DFT results

PdIr4V5 [P4/mmm] / DFT (r2SCAN) / states at the Fermi level 0.94 per eV per atom
In4PAsSb2 [Amm2], pressure: 1 GPa / B3PW91 (remark: doubtful: the run may have ended in a false, metastable or unconverged electronic or spin state) / calculated smallest direct gap 0.299 eV
SnAlNi [F-43m] / DFT (r2SCAN) / energy of formation -0.35 eV/atom
SnZnLi2Se4 [Pc], Cu_Zn / r2SCAN with HSE06 band edges / zero phonon line (electron capture at charge 0) 1.44 eV / relaxation energy (electron capture at charge 0) 0.22 eV / mean phonon energy (electron capture at charge 0) 29 meV / lower bound on the Huang Rhys factor (electron capture at charge 0) 7.5 / classical barrier to nonradiative capture (electron capture at charge 0) 1.70 eV / emission peak if radiative (electron capture at charge 0) 1.22 eV
inverse spinel SnMg2O4 [Imma], n-type carriers / HSE06 with spin–orbit coupling / highest power factor over relaxation time (300 K) 2.4 ×10¹⁰ W/(m K² s) / highest power factor over relaxation time (600 K) 6.6 ×10¹⁰ W/(m K² s) / highest power factor over relaxation time (900 K) 12 ×10¹⁰ W/(m K² s)
La4ThBi5 [I4/m] / Eliashberg theory (on r2SCAN's linear response, with PBEsol's spin-orbit correction) / Sommerfeld coefficient γ in r2SCAN, with any correction for spin-orbit coupling 9.35 mJ/(mol K²) / superconducting temperature by anisotropic Eliashberg theory in r2SCAN, with any correction for spin-orbit coupling 0.0 K / electron-phonon coupling λ 0.17 / superconducting temperature by isotropic Eliashberg theory 0.0 K / product of λ and the phonons' mean square energy in r2SCAN, with any correction for spin-orbit coupling 24 meV² / logarithmic mean energy of the phonons that couple in r2SCAN, with any correction for spin-orbit coupling 10.9 meV
NaAgZn2Br6 [C2/c] / r2SCAN+rVV10 / field gradient Vzz (Zn) -2.78 ×10²¹ V/m² / field gradient's asymmetry (Zn) 0.74 / quadrupole coupling size (Zn) 8.19 MHz / highest NQR line (Zn) 2.26 MHz
RuC4O4F6 [P-1] / r2SCAN+rVV10 / electron mass (along a) 3.6 m_e
NpCs3F7 [Cm] / r2SCAN+U / energy of formation -3.48 eV/atom
PdRh2Nb3 [P4/mmm] / DFT (r2SCAN) / mean Bader basin volume (Nb) 13.9 Å³ / mean Bader basin volume (Rh) 17.5 Å³ / mean Bader basin volume (Pd) 18.1 Å³
Ga4Pt3MnSr2 [P-4m2] / DFT (r2SCAN) / states at the Fermi level per eV per atom of its element (Sr 4d) 0.48 / states at the Fermi level per eV per atom of its element (Mn 3d) 0.57 / states at the Fermi level per eV per atom of its element (Pt 5d) 0.28 / states at the Fermi level per eV per atom of its element (Ga 4s) 0.058 / states at the Fermi level per eV per atom of its element (Ga 4p) 0.53
AuCu4Ca [F-43m], 197Au Mössbauer spectrum / DFT (r2SCAN) / quadrupole splitting (Au) 0.00 mm/s
10H-ZnS [P6_3mc], for T = 600 K / DFT (r2SCAN) / cubic forces at classical thermal displacements percent of harmonic 29 / four phonon percent of heat carrying phonons scattering 30 / tunnelling percent of conductivity 4
AlB2-type VB2 / DFT (LDA) / density of states within about 0.2 eV of the Fermi level 0.410 states/eV per atom / mean Fermi velocity 4.845 10⁵ m/s
Pt2IrLa3 [C2/m] / DFT (r2SCAN) / nearest neighbours (Ir–Pt) 2.85 Å / nearest neighbours (La–Ir) 2.94 Å
Ag4Au5Sb [P3m1] / DFT (r2SCAN) / volume 20.5 Å³/atom
GaCa3As3 [Pnma] / DFT (r2SCAN) / rms displacement at 298 K (As, a) 0.094 Å / rms displacement at 298 K (As, b) 0.089 Å / rms displacement at 298 K (As, c) 0.096 Å
C10H13IO5S [P-1] / r2SCAN+rVV10 / electrons per atom (filled shells, C 2p) 2.9 / band centre from the valence band top (filled shells, C 2p) -5.09 eV / electrons per atom (filled shells, H 1s) 0.6 / band centre from the valence band top (filled shells, H 1s) -5.53 eV / electrons per atom (filled shells, O 2p) 4.7 / band centre from the valence band top (filled shells, O 2p) -3.15 eV
Tb3NS3 [Pnma], for T = 300 K / DFT (r2SCAN) / frequency below which heat is carried in 100 nm grains (50%) 58 cm-1 / frequency below which heat is carried in 100 nm grains (90%) 203 cm-1
InIr2Ca2Ge3 [Cm] / DFT (r2SCAN) / elastic constant (C46) 2.9 GPa
Al4As3Sb [P-4m2] / GFN1-xTB (tight binding) / volume 22.6 Å³/atom
Al3AuSc2 [R-3m], spin-restricted / DFT (r2SCAN) / calculated band gap 0.00 eV
Ni3Ta [Pm-3m] / rev-vdW-DF2 / lowest optical phonon at the zone centre (negative if imaginary) 137.2 cm⁻¹
NbCaO4 [P-1] / DFT (r2SCAN) / percent change of axes for 1 percent of volume (a) 0.21 / percent change of axes for 1 percent of volume (b) 0.41 / percent change of axes for 1 percent of volume (c) -0.01
face-centered cubic gold(100)/4H silicon carbide (10-10) stack / r2SCAN+rVV10 (remark: this method failed a lab check: work of separation) / work of separation 2.72 J/m²
Pt2LaSb2 [P2_1/m] / DFT (r2SCAN) / absorption of a small sphere in water (400 to 700 nm) 16 μm²/μm³ / absorption of a small sphere in water (700 to 1350 nm) 7.4 μm²/μm³
BiAs3S6 [P2_1/m] / r2SCAN+rVV10 shifted to the HSE06 gap / calculated onset above band gap 0.29 eV / onset of direct absorption at 10 per μm 2.15 eV / direct absorption at 589 nm 8.5 per μm / efficiency of an ideal solar cell 0.5 μm thick by direct absorption 24.4 %
Ca[B(OH)4]2·2H2O [P2/c], hole transport / r2SCAN with spin–orbit coupling / Seebeck coefficient at 600 K (doping 1e+18 per cm³) 787 μV/K / Seebeck coefficient at 600 K (doping 1e+19 per cm³) 589 μV/K / Seebeck coefficient at 600 K (doping 1e+20 per cm³) 391 μV/K / Seebeck coefficient at 600 K (doping 1e+21 per cm³) 200 μV/K
SnAs2O4 [P21/c] / DFT (r2SCAN) / distance to the next valence band 0.24 eV
Sr4Ca3Au2 [C2/m] / DFT (r2SCAN) / energy above hull 27 meV/atom / cohesive energy 2.65 eV/atom / density 4.00 g/cm³ / formation energy with spin-orbit coupling -0.405 eV/atom
L12 Pb3Na / DFT (r2SCAN) / bulk modulus 37 GPa
Zn4OS3 [P-43m] / PBEsol, with the gap widened to HSE06's / electronic permittivity with the gap widened to HSE06's 5.2 / static permittivity with the gap widened to HSE06's 9.4